DFT results

Task: estimate the PET-OMat-S (machine-learned potential) result for Ti3Ga2 in C2/m.
Answer: unit cell volume (Z = 2) 162.6 Å³

Task: estimate the GGA-PBEsol result for tetragonal La2CoO4 in #139.
Answer: unit cell volume 194.9 Å³ and number of formula units Z 2

Q: What does LDA give for Ce15B8N25 in #167?
A: The unit cell volume (hexagonal axes, Z = 6) is 3413 Å³ and the volume per atom is 11.85 Å³.

Task: estimate the r2SCAN+rVV10 result for KLa2Te3 in #71.
Answer: unit cell volume (12 atoms) 427.8 Å³ and volume per atom 35.65 Å³